1. Y₂LuFeO (space group P4/mmm), P = 15 GPa: PBEsol+DMFT electronic specific-heat coefficient γ 49.120 mJ/(mol K²)
2. Ti₃RuAg₄ (space group P4/mmm): PBEsol+DMFT electronic specific-heat coefficient γ 27.936 mJ/(mol K²)
3. Zr2Co2Li (space group Immm): PBEsol+DMFT electronic specific-heat coefficient γ 11.365 mJ/(mol K²)
4. VMoS₂Se₂ (space group R3m), (0001)-plane biaxial strain: -2.4%, cell clamped out of plane: PBEsol+DMFT electronic specific-heat coefficient γ 12.216 mJ/(mol K²)
5. Ta₂Nb₇ (space group C2/m): PBEsol+DMFT electronic specific-heat coefficient γ 33.633 mJ/(mol K²)
6. MgRh₅ (space group P6̄2m): PBEsol+DMFT electronic specific-heat coefficient γ 15.780 mJ/(mol K²)
7. ordered Sr₀.₅Ca₀.₅NbO₃ (space group Pmn2₁), under uniaxial strain of +0.75% in the [010] direction: PBEsol+DMFT electronic specific-heat coefficient γ 6.125 mJ/(mol K²)
8. KRuO3 (space group R-3m): PBEsol+DMFT electronic specific-heat coefficient γ 8.080 mJ/(mol K²)
9. CrFe (space group Pmma): PBEsol+DMFT electronic specific-heat coefficient γ 12.224 mJ/(mol K²)
10. ordered W₀.₅Mo₀.₅ (space group Cmmm): PBEsol+DMFT electronic specific-heat coefficient γ 1.249 mJ/(mol K²)
11. ZrPt₂Ni (space group I4/mmm): PBEsol+DMFT electronic specific-heat coefficient γ 6.096 mJ/(mol K²)
12. ZnMoO3 (space group R-3): PBEsol+DMFT electronic specific-heat coefficient γ 11.360 mJ/(mol K²)
13. TaWCo4Al2 (space group P4/mmm): PBEsol+DMFT electronic specific-heat coefficient γ 46.896 mJ/(mol K²)
14. Ba2CuO3 (space group Immm), +1.2% uniaxial strain along [010]: PBEsol+DMFT electronic specific-heat coefficient γ 1.956 mJ/(mol K²)
15. NiFe₂Se₄ (space group C2/m), (001) slab, slab thickness = 10.4 Å: PBEsol+DMFT electronic specific-heat coefficient γ 45.955 mJ/(mol K²)
16. Ti₂ReB₂ (space group P4/mbm): PBEsol+DMFT electronic specific-heat coefficient γ 2.615 mJ/(mol K²)